DFT results

compound; space group; case; method; result
Sr2Au3Zn4Bi; P-4m2; -; r2SCAN meta-GGA; "absorption cross section per unit volume of a small sphere in water from 400 to 700 nm 19 μm²/μm³; absorption cross section per unit volume of a small sphere in water from 700 to 1350 nm 4.6 μm²/μm³"
Sc6Bi2Sb3Te; C2/m; -; r²SCAN+rVV10; "EFG tensor eigenvalue Vzz for Bi 0.68 ×10²¹ V/m²; ηQ(Bi) 0.54; Bi quadrupolar coupling constant CQ (absolute value) 6.95 MHz; highest NQR transition frequency for Bi 1.13 MHz; EFG tensor eigenvalue Vzz for Te -1.19 ×10²¹ V/m²; ηQ(Te) 0.23"
Ca3Ni4Ga4; I-43m; -; r2SCAN meta-GGA; "interband imaginary permittivity ε″ at 3 eV 9.1; interband imaginary permittivity ε″ at 5 eV 5.4"
VMo4Rh5; Pmmm; -; r2SCAN meta-GGA; calculated E_gap 0.0 eV
K3Pu3TeS8; R-3m; -; r²SCAN+rVV10; basal-plane hole effective mass 47 m_0
K3Zn2PdF9; P-3m1; -; r2SCAN meta-GGA; net spin moment 0.0 Bohr magnetons per atom
WC-type MoP (10-10)/cubic ZnS (110) stack; -; -; r²SCAN+rVV10; "minimum atom–atom distance between film and substrate 2.30 Å; interfacial dipole energy 0.436 eV"
zinc-blende CdTe; F-43m; Ga on Cd's site next to interstitial H; r2SCAN meta-GGA; "complex binding energy ((Ga_{Cd}-H_{i})^{••} from Ga_{Cd}^{•} + H_{i}^{•}, energy released on pairing) -0.33 eV; complex binding energy ((Ga_{Cd}-H_{i})^{×} from Ga_{Cd}^{•} + H_{i}′, energy released on pairing) 1.09 eV"